## Pt₂YCa (space group P4/mmm)
DFT-r2SCAN results
resistivity times mean free path along worst axis: 12.1 ×10⁻¹⁶ Ω m²